According to strained cells' stresses (r2SCAN+rVV10), ordered Mg₀.₅Cd₀.₅Se₀.₅S₀.₅ (P3m1, #156) has a P-wave modulus (AMSET input) of 78 GPa.